Computed values

According to rev-vdW-DF2, a neutral V_P center in SrMoNiP₂ (#119) (25-atom supercell) has a density of electronic states g(E) within roughly 0.4 eV on either side of the Fermi level of 0.626 states/eV per atom. According to DFT-HSE06, CuI₃ (#2) has a density of electronic states g(E) within roughly 0.4 eV on either side of the Fermi level of 0.424 states/eV per atom. According to HSE06+D3(BJ), 3R-TaS₂ has a density of electronic states g(E) within roughly 0.4 eV on either side of the Fermi level of 0.517 states/eV per atom. At the DFT-PBEsol level, Ca₂AgTeO₆ (#1) shows a density of electronic states g(E) within roughly 0.4 eV on either side of the Fermi level of 0.263 states/eV per atom. At the DFT-HSE06 level, a neutral V_C center (next to 6 Nb) in HfNbInC (#164) (32-atom supercell) shows a density of electronic states g(E) within roughly 0.4 eV on either side of the Fermi level of 0.355 states/eV per atom. At the MGGAC level, C15 YbFe₂ (remark: 4f moments left out) shows a density of electronic states g(E) within roughly 0.4 eV on either side of the Fermi level of 1.032 states/eV per atom, a spin polarization P close to the Fermi level of -64.55 % and a highest spin magnetic moment among all atomic sites of 2.462 μ_B. According to r2SCAN+D3(BJ), a neutral As vacancy in Y4GaAsS2 (P2/m) (32-atom cell) has a density of electronic states g(E) within roughly 0.4 eV on either side of the Fermi level of 0.330 states/eV per atom. According to HISS, a neutral Hᵢ center in SrMgCu₂Si₂ (#164) (24-atom supercell) has a density of electronic states g(E) within roughly 0.4 eV on either side of the Fermi level of 0.289 states/eV per atom.